DFT results

Calculations on CoNiTe2 in P-4m2, tetragonal with r2SCAN meta-GGA (remark: With all its spins parallel, the crystal lies 38 meV per spin above this order in r2SCAN+rVV10, which is far less than in the model. So its spins don't follow the model, and none of these values can be relied on) yield an AFM ordering temperature (TN) of 459 K, a mean-field estimate of the ordering temperature of 584 K and a spin-wave bandwidth of 213 meV. Calculations on K4Au6S5 in P-62c with r²SCAN+rVV10 shifted to the HSE06 gap yield an ordinary-ray index of refraction at a wavelength of 589 nm of 2.46 and a refractive index along the c axis at 589 nm of 2.62. Calculations on 312 MAX phase C2SnTi3 with r2SCAN meta-GGA yield a bulk modulus of 170 GPa. With r2SCAN meta-GGA, we obtain for Ga6La2Ru in Fm-3m, cubic a reflectance dip wavelength of 530 nm and a R at the reflectance dip of 47 %.